Simulation summary

Formula & Symmetry & Case & lab value & Method & Remark & Result \\
\hline
tetragonal Mg8 Rh1 U2 & No. 123 & - & - & TM & - & net magnetic moment 0.59 μB/atom \\
hexagonal Al1 C2 Ga1 Mn4 & No. 187 & - & - & r²SCAN & - & interband ε2 (0.5 eV) 37; interband ε2 (0.75 eV) 28; interband ε2 (1 eV) 28; interband ε2 (1.25 eV) 30; interband ε2 (1.5 eV) 25; interband ε2 (2 eV) 25 \\
monoclinic Ag2 Mg3 Sc2 & No. 12 & - & - & r²SCAN & - & formation energy -0.10 eV/atom \\
Zr6ZnIn & P4/mmm & - & - & r²SCAN & - & bulk modulus 98 GPa \\
RbCrF6 & R-3 & -3.6% biaxial strain in the (0001) plane, other dimensions held & - & HSEsol & - & net magnetic moment 0.12 μB/atom \\
rhombohedral Cs1 Gd1 Te2 & No. 166 & - & - & r2SCAN+rVV10 & - & formation energy -1.65 eV/atom \\
tetragonal As4 Ca1 Mg1 Sn2 & No. 82 & - & - & r2SCAN+rVV10 & - & lattice thermal conductivity in its best direction at 300 K by the Boltzmann equation in r2SCAN 1.86 W/(m K) \\
Mg2Pt3Al & Cmmm & - & - & r²SCAN & - & field gradient Vzz (Al) -0.39 ×10²¹ V/m²; field gradient's asymmetry (Al) 0.43; quadrupole coupling size (Al) 1.39 MHz; highest NQR line (Al) 0.403 MHz \\
T′-phase Nd₂CuO₄ & - & - & a = 3.941, c = 12.163 Å (Nd2CuO4 type (T')) & PBE & - & lattice constant a 3.975 Å; lattice constant c 12.352 Å \\
monoclinic Cr1 O5 Sr2 & No. 12 & hole carriers & - & r2SCAN + spin-orbit coupling & The undoped crystal's own electrons and holes change the coefficient by 10 μV/K or more up to 10¹⁹ per cm³ at 900 K, and the second set's often at heavier doping and lower temperature too. Those values hang on the gap, and on giving electrons and holes the same relaxation time. r2SCAN usually makes a gap too narrow. HSE06 gives these bands a gap of 2.13 eV & highest power factor over relaxation time (300 K) 13 ×10¹⁰ W/(m K² s); highest power factor over relaxation time (600 K) 20 ×10¹⁰ W/(m K² s); highest power factor over relaxation time (900 K) 23 ×10¹⁰ W/(m K² s) \\
orthorhombic B1 Li3 S3 & No. 62 & - & - & r2SCAN+rVV10 & - & net magnetic moment 0.00 μB/atom \\
monoclinic K2 S4 Te1 & No. 12 & - & - & r2SCAN+rVV10 & - & mean Bader basin volume (K) 20.4 Å³; mean Bader basin volume (Te) 32.2 Å³; mean Bader basin volume (S) 27.9 Å³ \\